| Compound | Space group | System | Method | Percentage of magnetic-ion-derived states at the poorer edge of the DMFT gap Eg, reported as 0 if Eg is zero or set by a wide band [%] |
|---|---|---|---|---|
| Fe3RhSi4 | R3 | double counting: fixed, bands: r2scan, kelvin: 600 | r2SCAN+DMFT at 600 K with a fixed double counting | 0.00 |
| Ti3CrN | Pm-3m | double counting: fixed, bands: r2scan, kelvin: 600 | r2SCAN+DMFT at 600 K with a fixed double counting | 0.00 |